Computed values

r2SCAN+D3(BJ) run on SnMo₃S₆Te₂ (P3m1) finished: density of states N(E) averaged over approximately EF ± 0.4 eV = 0.103 states/eV per atom, C11 = 180.4 GPa, C12 = 48.25 GPa, C13 = 11.18 GPa, C33 = 50.21 GPa, C44 = -5.77 GPa
r2SCAN and HSE06 run on YCuF₆ (R-3) finished: strongest infrared line wavenumber = 485 cm⁻¹, IR intensity of the most intense mode = 1134 km/mol, infrared intensity sum = 2724 km/mol, max. polar LO freq. = 616 cm⁻¹
DFT (r2SCAN) run on SrCaPd₂Ga₄ (Amm2) finished: plasma energy = 4.77 eV, rms band velocity at the Fermi level = 6.29 ×10⁵ m/s, ρ0 × λ = 14.8 ×10⁻¹⁶ Ω m², lowest free-carrier plasma energy = 4.16 eV, highest plasma frequency ωp in any direction = 5.11 eV, best-axis ρλ = 13.1 ×10⁻¹⁶ Ω m²
r2SCAN shifted to the HSE06 gap + spin-orbit coupling run on NaPb₂LaS₄ (I4/mmm) finished: refractive index in the long-wavelength limit = 3.27, optical dielectric constant = 10.7, index of refraction at 589 nm = 3.65, long-wavelength birefringence = 0.088, birefringence at a wavelength of 589 nm = 0.126, direct absorption onset at α = 1 μm⁻¹ = 0.77 eV